{"compound": "magnesium manganese germanide MgMn4Ge3", "space_group": "#62", "method": "r²SCAN", "total spin moment per formula unit [μB]": 0.00}
{"compound": "Rb4Ta3SbO12", "space_group": "#166", "method": "r²SCAN", "net moment per formula unit [μB]": 0.00}
{"compound": "silver bismuth platinum sulfide AgBiPtS2", "space_group": "#36", "method": "r²SCAN", "magnetic moment [μB per formula unit]": 0.00}
{"compound": "uranium vanadium oxide UV2O6", "space_group": "#162", "method": "r²SCAN", "total magnetic moment per formula unit [μB]": 4.00}
{"compound": "Er5Al intermetallic", "space_group": "#189", "method": "r²SCAN+rVV10", "remark": "4f moments left out; the magnetic order is undecided", "magnetic moment [μB per formula unit]": 0.64}
{"compound": "FeTaO4", "space_group": "P21/c", "method": "LDA+U", "remark": "not the ground state", "net moment [μB/formula unit]": 5.00}
{"compound": "MnPt intermetallic", "space_group": "#123", "method": "rMS-RPBEl", "magnetic moment per formula unit [μB]": 0.00}
{"compound": "CuHf intermetallic", "space_group": "#221", "method": "GGA-PBEsol", "remark": "doubtful", "magnetic moment [μB/formula unit]": 0.00}
{"compound": "Na2Ni(SeO4)2·2H2O", "space_group": "#2", "method": "r²SCAN+U", "total magnetic moment [μB per formula unit]": 0.00}
{"compound": "PdPtAg intermetallic", "space_group": "#44", "method": "r²SCAN", "total spin moment [μB/formula unit]": 0.00}
{"compound": "lanthanum niobium oxide LaNb2O6", "space_group": "#51", "method": "r²SCAN", "remark": "the magnetic order is undecided", "magnetic moment [μB per formula unit]": 0.5}
{"compound": "hafnium indium nitride Hf3In2N2", "space_group": "#166", "method": "r²SCAN", "net moment [μB/formula unit]": 0.00}
{"compound": "NiIr4 intermetallic", "space_group": "#166", "method": "r²SCAN", "net magnetic moment [μB/formula unit]": 0.85}
{"compound": "Sc3CoCu2 intermetallic", "space_group": "#65", "method": "r²SCAN", "net moment [μB/formula unit]": 0.21}
{"compound": "calcium zirconium nitride CaZr2N3", "space_group": "#164", "method": "GGA-PBEsol", "magnetic moment [μB/formula unit]": 0.00}
{"compound": "calcium cobalt antimonide CaCoSb2", "space_group": "#129", "method": "PBEsol+SOC", "remark": "another spin order may be lower", "total spin moment [μB per formula unit]": 0.56}
{"compound": "potassium indium sulfide KInS2", "space_group": "#166", "method": "r²SCAN", "net moment per formula unit [μB]": 0.00}
{"compound": "Mn2InSbO6", "space_group": "#2", "method": "r²SCAN+U", "magnetic moment [μB/formula unit]": 0.00}
{"compound": "potassium iron oxide K13Fe4O17", "space_group": "#2", "method": "r²SCAN+U", "remark": "the magnetic order is undecided", "total magnetic moment per formula unit [μB]": 11.00}
{"compound": "NbOIBr", "space_group": "#5", "method": "r²SCAN+rVV10", "total magnetic moment per formula unit [μB]": 0.00}
{"compound": "V3WO10", "space_group": "Pm", "method": "r²SCAN", "remark": "the magnetic order is undecided", "total magnetic moment [μB/formula unit]": 0.00}
{"compound": "magnesium manganese fluoride MgMn3F8", "space_group": "#71", "method": "GGA-PBE", "remark": "another spin order may be lower", "net moment per formula unit [μB]": 5.00}
{"compound": "Rh2SiTe2", "space_group": "#164", "method": "r²SCAN", "total magnetic moment [μB per formula unit]": 0.00}
{"compound": "UPt2Al3 intermetallic", "space_group": "#191", "method": "PBEsol+SOC", "remark": "not the ground state", "total magnetic moment [μB per formula unit]": 1.27}
{"compound": "Hf2TaMoMn5 intermetallic", "space_group": "#166", "method": "r²SCAN", "magnetic moment per formula unit [μB]": 0.00}
{"compound": "Fe2Au3Ni3 intermetallic", "space_group": "#47", "method": "r²SCAN", "remark": "another spin order may be lower", "total magnetic moment per formula unit [μB]": 8.78}
{"compound": "Ba6Ru2CoO12", "space_group": "Cm", "method": "r²SCAN", "remark": "another spin order may be lower", "magnetic moment [μB/formula unit]": 3.00}
{"compound": "strontium palladium phosphide SrPdP", "space_group": "#194", "method": "r²SCAN", "net moment per formula unit [μB]": 0.00}
{"compound": "lithium manganese cobalt oxide Li3Mn2CoO6", "space_group": "#1", "method": "PBE+U", "total spin moment [μB/formula unit]": 0.00}
{"compound": "dysprosium ruthenium telluride Dy4RuTe", "space_group": "#62", "method": "r²SCAN", "remark": "4f moments left out", "net magnetic moment [μB per formula unit]": 0.00}
{"compound": "Zr6Co5Ir intermetallic", "space_group": "#65", "method": "r²SCAN", "total spin moment [μB/formula unit]": 5.9}
{"compound": "titanium vanadium chromium nitride Ti3VCr2N6", "space_group": "#12", "method": "HSE12", "remark": "another spin order may be lower", "total spin moment per formula unit [μB]": 7.00}